Calculated properties

perovskite LaZrO₂N by r2SCAN -> C11 251 GPa, C12 144 GPa, C13 124 GPa, C22 322 GPa, C23 132 GPa, C33 275 GPa
Mg₃CdSe₄ (magnesium cadmium selenide) (#31) by r2SCAN+rVV10 -> ρ 3.91 g/cc, decomposition energy ΔEd (compound minus competing phases) 15 meV per atom, cohesive energy 3.47 eV per atom
PdAu₃Al intermetallic (#12) by r2SCAN -> unscreened Drude ħω_p 5.72 eV, lowest bare plasma energy over all polarisations 5.34 eV, plasmonic figure of merit −ε′/ε″ at 633 nm 0.99, solar absorptivity of the opaque material 27 %, fraction of daylight transmitted by a 10-nm-thick film 33 %, hyperbolic bandwidth 0.00 eV
Cu₂MgO₄ (copper magnesium oxide) (#88), magnesium-site chromium (Cr_Mg), assuming phase equilibrium with the bulk decomposition products by r2SCAN with HSE06 band edges (remark: further charges may be stable) -> defect formation enthalpy with the Fermi energy at midgap 1.70 eV